DFT results

K2NaP [P63/mmc] by r2SCAN+rVV10 -> E_above_hull 0.0 meV/atom, E_coh 2.05 eV atom⁻¹, theoretical density 1.84 g/cm³